Simulation summary

At the HSE12 level, NbNi2 (Fd-3m) shows a density of states within about 0.2 eV of the Fermi level of 1.300 states/eV per atom. At the r²SCAN level, orthorhombic ZrRuAl (Cmcm, #63) shows a density of states within about 0.2 eV of the Fermi level of 0.530 states/eV per atom. According to HSE06, orthorhombic NbRuAl (Cmcm, #63) has a density of states within about 0.2 eV of the Fermi level of 0.304 states/eV per atom. At the optB86b-vdW level, monoclinic In2SnBi2 (C2/m, #12) (+1% (100) biaxial strain) (remark: doubtful) shows a density of states within about 0.2 eV of the Fermi level of 0.430 states/eV per atom. According to PBEsol, orthorhombic Ru3CuAl6 (Amm2, #38) has a density of states within about 0.2 eV of the Fermi level of 0.351 states/eV per atom, a shear modulus (Hill average) of 84.33 GPa, a Young's modulus (Hill average) of 217.4 GPa, a Poisson's ratio (Hill average) of 0.289, a longitudinal speed of sound in a polycrystal of 6.611 km/s and a transverse speed of sound in a polycrystal of 3.602 km/s. According to r²SCAN+D4, monoclinic Ag5Cu2 (C2/m, #12) has a density of states within about 0.2 eV of the Fermi level of 0.256 states/eV per atom. According to HSE06, PdCo2Sn4 (C2/m) (+0.8% biaxial strain in the (100) plane) has a density of states within about 0.2 eV of the Fermi level of 0.373 states/eV per atom. At the PBEsol level, β-MoB (+1.6% (001) biaxial strain) shows a density of states within about 0.2 eV of the Fermi level of 0.486 states/eV per atom, a mean Fermi velocity of 5.655 10⁵ m/s, an energy relative to the unstrained cell of 9.767 meV/atom and a mean in-plane stress, positive in tension of 9.334 GPa. According to N12-SX, L12 PdCu3 has a density of states within about 0.2 eV of the Fermi level of 0.300 states/eV per atom and a mean Fermi velocity of 8.368 10⁵ m/s. At the PBEsol level, tetragonal LiNi2Al (P4/mmm, #123) (constrained to the MgNi2Al lattice) shows a density of states within about 0.2 eV of the Fermi level of 0.469 states/eV per atom and a mean Fermi velocity of 4.845 10⁵ m/s. At the PBEsol level, tetragonal NiAgIn4 (P4/mmm, #123) shows a density of states within about 0.2 eV of the Fermi level of 0.377 states/eV per atom. At the r²SCAN level, SrPdAg4 (P-6m2) shows a density of states within about 0.2 eV of the Fermi level of 0.289 states/eV per atom.